Simulation summary

At the DFT-r2SCAN level, a neutral Ta vacancy in Ta3Al2C (P4132) (Ta-rich) shows an unrelaxed formation energy E_f of 4.03 eV and a change in total magnetization of 0.0 μ_B.

At the DFT-r2SCAN level, the La-Mg-Ag compound La3Mg7Ag4 (C2/m) shows a shear modulus G of 13.7 GPa, an elastic modulus (E) of 37.7 GPa, a ν of 0.37, a crystal density of 4.95 g/cm3, a bulk modulus of elasticity of 48.5 GPa and a universal anisotropy factor AU of 1.4.

According to HISS, iron germanide (Fe13Ge3) (Pm-3m) has a calculated E_gap of 0.00 eV.

At the DFT-HSE06 level, magnesium orthogermanate (Fddd) (remark: doubtful: it includes the strain energy of another functional's geometry) shows a ΔE relative to Fd-3m of 123.9 meV atom⁻¹.

According to DFT-r2SCAN, Cs2TeO2F4 (C2/m) has an E_hull of 0.0 meV atom⁻¹, a cohesive energy of the solid of 3.68 eV atom⁻¹, a crystal density of 4.77 g/cm3 and a DFT+SOC formation energy of -2.247 eV atom⁻¹.

At the HSE06+SOC level, holes in the valence band of BiGeTe3 (C2/m) shows a maximum S²σ/τ at 600 K for abs(S) ≥ 100 μV/K of 30 ×10¹⁰ W/(m K² s).

According to DFT-r2SCAN, titanium carbide (Ti8C7) (Fm-3m) has a minimum over directions of the r2SCAN phonon-limited resistivity ρ at 300 K of 26.97 μΩ·cm, a resistivity ratio of the least conductive to the most conductive direction at the r2SCAN level of 1.00, a phonon-limited electrical resistivity at 77 K from the Ziman formula of 0.89 μΩ·cm, a phonon-limited temperature coefficient of resistivity α (r2SCAN, 300 K) of 0.550 % per K, a Drude momentum relaxation time at T = 300 K calculated with r²SCAN of 49.4 fs and an intraband plasma energy at the r2SCAN level of 1.92 eV.

According to DFT-r2SCAN, the Sc-Rh-Pd-Zn compound ScRhPdZn (F-43m) has a bare intraband plasma frequency ħω_p of 3.98 eV, a lowest plasmon energy of 12.92 eV, a plasmonic FOM (−Re ε/Im ε) at 633 nm of 0.23, an opaque-surface solar absorptance α_sol of 41 %, a visible transmittance T_vis at a film thickness of 10 nm of 31 % and an avg. Im ε_inter for λ from 800 to 2500 nm of 38.